DFT results

r2SCAN meta-GGA run on YPd6Sb4 (P-6m2, No. 187) (remark: metallic, and in good metals electrons carry most of the heat) finished: bulk over shear modulus = 4.86, longitudinal sound speed = 4.07 km/s, transverse sound speed = 1.63 km/s, mean sound speed = 1.85 km/s, Debye temperature = 205 K, minimum lattice thermal conductivity = 0.56 W/(m K)
r2SCAN+U run on BaNd2CoO5 (Immm, No. 71) finished: bulk over shear modulus = 2.23, longitudinal sound speed = 5.47 km/s, transverse sound speed = 2.90 km/s, mean sound speed = 3.24 km/s, Debye temperature = 391 K, minimum lattice thermal conductivity = 1.0 W/(m K)
r2SCAN meta-GGA run on ZrTiMn11 (Cm, No. 8) (remark: metallic, and in good metals electrons carry most of the heat) finished: bulk over shear modulus = 1.19, longitudinal sound speed = 4.96 km/s, transverse sound speed = 3.12 km/s, mean sound speed = 3.44 km/s, Debye temperature = 413 K, minimum lattice thermal conductivity = 1.0 W/(m K)
r2SCAN+rVV10 run on K4Ru2OCl10 (I4/mmm, No. 139) finished: bulk over shear modulus = 1.75, longitudinal sound speed = 3.57 km/s, transverse sound speed = 2.04 km/s, mean sound speed = 2.26 km/s, Debye temperature = 231 K, minimum lattice thermal conductivity = 0.50 W/(m K)
r2SCAN+U run on FeO (C2/c, No. 15) finished: bulk over shear modulus = 2.59, longitudinal sound speed = 6.52 km/s, transverse sound speed = 3.29 km/s, mean sound speed = 3.69 km/s, Debye temperature = 505 K, minimum lattice thermal conductivity = 1.5 W/(m K) [expt.: FeO (Fm-3m): Debye temperature = 493 K (298 K, from elastic constants); FeO (rock salt, Fm-3m): longitudinal speed of sound = 6.35 km/s (polycrystal), transverse speed of sound = 3.06 km/s (polycrystal)]
r2SCAN meta-GGA run on Sr2Ru2O7 (Fd-3m, No. 227) (remark: metallic, and in good metals electrons carry most of the heat) finished: bulk over shear modulus = 1.87, longitudinal sound speed = 6.98 km/s, transverse sound speed = 3.90 km/s, mean sound speed = 4.34 km/s, Debye temperature = 551 K, minimum lattice thermal conductivity = 1.5 W/(m K)
r2SCAN+U run on In3VF6 (Pnnm, No. 58) finished: bulk over shear modulus = 2.97, longitudinal sound speed = 2.85 km/s, transverse sound speed = 1.37 km/s, mean sound speed = 1.55 km/s, Debye temperature = 175 K, minimum lattice thermal conductivity = 0.45 W/(m K)
r2SCAN+rVV10 run on C15H9N3O2 (P-1, No. 2) finished: bulk over shear modulus = 2.21, longitudinal sound speed = 3.78 km/s, transverse sound speed = 2.01 km/s, mean sound speed = 2.24 km/s, Debye temperature = 316 K, minimum lattice thermal conductivity = 0.97 W/(m K)